C11b Cr2Al [I4/mmm, tetragonal], uniaxial strain ∥ [100]: +2%; BEEF-vdW; lowest optical phonon frequency at Γ (imaginary shown as negative): 220.1 cm⁻¹